DFT (r2SCAN) gives CoTiSc (P-62m) a n(Sc 3d) per atom summed over filled states of 1.9, a Sc 3d-band center vs. EF (occupied states) of -1.60 eV, a n(Ti 3d) per atom summed over filled states of 3.0, a Ti 3d-band center vs. EF (occupied states) of -1.56 eV, a n(Co 3d) per atom summed over filled states of 7.9 and a Co 3d-band center vs. EF (occupied states) of -1.73 eV. AM05 gives MnP-type molybdenum monoarsenide (+0.75% axial strain in the [010] direction) a N(E) within ~0.2 eV of EF of 0.601 states/eV per atom. DFT (r2SCAN) predicts that RbCON4H (P-1) has a calculated Eg of 4.2 eV. PET-OMat-S+D3(BJ) (machine-learned potential) gives In3AlGaBAs6 (Cm) a volume per atom of 24 Å3/atom. hybrid DFT (HSE06) gives a neutral Te vacancy (4-fold site) in ScAgTe2 (R3m) (28-atom cell, from the pure elements) (remark: doubtful: it includes the strain energy of another functional's geometry) a formation energy of 2.6 eV. r²SCAN+rVV10 gives an antifluorite Na2Te (111)/orthorhombic CsS (010) junction a work of separation of 0.233 J m⁻², a shortest film–substrate distance of 2.74 Å and an interface dipole barrier of 0.00191 eV. DFT (r2SCAN) gives Pt2PdSr2 (C2/c) a Drude plasma frequency of 2.75 eV, a root mean square (RMS) electron velocity on the Fermi surface of 4.41 ×10⁵ m/s, a ρ·λ of 31.7 ×10⁻¹⁶ Ω m², a smallest intraband plasma frequency of 2.26 eV, an ωp,max of 3.45 eV and a ρλ product along the best axis of 20.5 ×10⁻¹⁶ Ω m². DFT (r2SCAN) predicts that scandium(III) selenide (C2/c) (calculated at 600 K) has an ω at 50% κph accumulation of 46 cm⁻¹ and an ω at 90% κph accumulation of 123 cm⁻¹.